First-principles data

lanthanum yttrium oxide La2YO3 (space group P-3m1) by r2SCAN+rVV10 → surface energy of the lowest termination of the easiest face 1.10 J/m², work function of the lowest termination of the easiest face 2.67 eV